Ce3BeCrS7 (P63)
functional: r2SCAN meta-GGA
conventional cell volume: 522.0 Å³
number of atoms in the cell: 24